{"formula": "Mg₆COF₆", "sg": "#225", "xc": "r²SCAN", "net magnetic moment [μB per formula unit]": 0.00}
{"formula": "Cu₃Lu₂K₃S₆", "sg": "#12", "xc": "r²SCAN", "net magnetic moment [μB per formula unit]": 0.00}
{"formula": "HfRe", "sg": "Pm-3m", "xc": "r²SCAN", "net magnetic moment [μB per formula unit]": 0.00}
{"formula": "EuAl2Ge2", "sg": "P-3m1", "xc": "GGA-PBEsol", "net magnetic moment [μB per formula unit]": 6.87}
{"formula": "Ir₆CrTa", "sg": "#123", "xc": "GGA-PBEsol", "remark": "another spin order may be lower", "net magnetic moment [μB per formula unit]": 1.22}
{"formula": "NaNH2", "sg": "I-4", "xc": "r²SCAN", "net magnetic moment [μB per formula unit]": 0.00}
{"formula": "SnBaLi₂Se₄", "sg": "#121", "xc": "r²SCAN", "net magnetic moment [μB per formula unit]": 0.00}
{"formula": "InMg₂Mn", "sg": "#225", "xc": "GGA-PBEsol", "remark": "another spin order may be lower", "net magnetic moment [μB per formula unit]": 3.87}
{"formula": "BiZrMg", "sg": "#129", "xc": "r²SCAN", "net magnetic moment [μB per formula unit]": 0.00}
{"formula": "AlCoIrTi", "sg": "#216", "xc": "GGA-PBEsol", "remark": "other calculations of this phase find no net moment", "net magnetic moment [μB per formula unit]": 1.00}
{"formula": "LiAlSi", "sg": "F-43m", "xc": "r²SCAN", "net magnetic moment [μB per formula unit]": 0.00}
{"formula": "Th₈Rb₁₆Se₂₅", "sg": "#1", "xc": "r2SCAN+rVV10", "net magnetic moment [μB per formula unit]": 0.00}